PbBiO2I in Cmcm was studied in r²SCAN, where its electrons per atom (filled shells, Pb 6s) equals 1.9, its band centre from the valence band top (filled shells, Pb 6s) equals -5.82 eV, its electrons per atom (filled shells, Pb 6p) equals 1.1, its band centre from the valence band top (filled shells, Pb 6p) equals -2.92 eV, its electrons per atom (filled shells, Bi 6s) equals 1.7 and its band centre from the valence band top (filled shells, Bi 6s) equals -8.72 eV. anti-NiAs-type niobium mononitride ([1-100] axis strained uniaxially by -0.75%) was studied in GGA-PBEsol, where its lowest optical phonon at the zone centre (negative if imaginary) equals 177.8 cm⁻¹. HoNiGa4 in Cmcm was studied in r²SCAN, where its resistivity times mean free path along worst axis equals 25.5 ×10⁻¹⁶ Ω m². Within r2SCAN+rVV10, NaPb<sub>2</sub>NpTe<sub>4</sub> in P2/m is found to have a sizes of spin moments (with spin-orbit coupling, Np) of 3.71 μB.